Simulation summary

r2SCAN+rVV10 run on GdTlSe₄ [P4/nbm] finished: electric field gradient Vzz at Se = 52.7 ×10²¹ V/m², electric field gradient asymmetry η at the selenium nucleus = 0.05
DFT (r2SCAN) run on TiNi9In2 [P4/mmm] finished: electric field gradient Vzz at Ti = 0.46 ×10²¹ V/m², electric field gradient asymmetry η at the titanium nucleus = 0.00, Ti quadrupolar coupling magnitude = 2.73 MHz, maximum titanium nuclear quadrupole resonance (NQR) frequency = 0.585 MHz, electric field gradient Vzz at In = 0.24 ×10²¹ V/m², electric field gradient asymmetry η at the indium nucleus = 0.00
r2SCAN+rVV10 run on BaAuBi [P63/mmc] finished: electric field gradient Vzz at Ba = 0.11 ×10²¹ V/m², electric field gradient asymmetry η at the barium nucleus = 0.00, Ba quadrupolar coupling magnitude = 0.611 MHz, maximum barium nuclear quadrupole resonance (NQR) frequency = 0.306 MHz, electric field gradient Vzz at Bi = -63.3 ×10²¹ V/m², electric field gradient asymmetry η at the bismuth nucleus = 0.00
DFT (r2SCAN) run on FeZr₃N [Cmcm] finished: electric field gradient Vzz at Fe = 3.14 ×10²¹ V/m², electric field gradient asymmetry η at the iron nucleus = 0.84, electric field gradient Vzz at N = 0.64 ×10²¹ V/m², electric field gradient asymmetry η at the nitrogen nucleus = 0.44, N quadrupolar coupling magnitude = 0.316 MHz, maximum nitrogen nuclear quadrupole resonance (NQR) frequency = 0.272 MHz
DFT (r2SCAN) run on Al₂RhMg₃Y₃ [P-62m] finished: electric field gradient Vzz at Rh = -1.82 ×10²¹ V/m², electric field gradient asymmetry η at the rhodium nucleus = 0.00, electric field gradient Vzz at Al = -1.20 ×10²¹ V/m², electric field gradient asymmetry η at the aluminum nucleus = 0.00, Al quadrupolar coupling magnitude = 4.25 MHz, maximum aluminum nuclear quadrupole resonance (NQR) frequency = 1.28 MHz
DFT (r2SCAN) run on CaGa₃CmO₇ [P2₁] finished: electric field gradient Vzz at Ca = -4.27 ×10²¹ V/m², electric field gradient asymmetry η at the calcium nucleus = 0.24, Ca quadrupolar coupling magnitude = 4.21 MHz, maximum calcium nuclear quadrupole resonance (NQR) frequency = 0.897 MHz
DFT (r2SCAN) run on ZnPt₃Sr₂As₄ [P-4m2] finished: electric field gradient Vzz at Sr = -1.22 ×10²¹ V/m², electric field gradient asymmetry η at the strontium nucleus = 0.14, Sr quadrupolar coupling magnitude = 8.97 MHz, maximum strontium nuclear quadrupole resonance (NQR) frequency = 1.49 MHz, electric field gradient Vzz at Zn = -0.80 ×10²¹ V/m², electric field gradient asymmetry η at the zinc nucleus = 0.00
DFT (r2SCAN) run on BaAgGe2 [Cmcm] finished: electric field gradient Vzz at Ba = -1.83 ×10²¹ V/m², electric field gradient asymmetry η at the barium nucleus = 0.08, Ba quadrupolar coupling magnitude = 10.4 MHz, maximum barium nuclear quadrupole resonance (NQR) frequency = 5.22 MHz, electric field gradient Vzz at Ag = 3.23 ×10²¹ V/m², electric field gradient asymmetry η at the silver nucleus = 0.74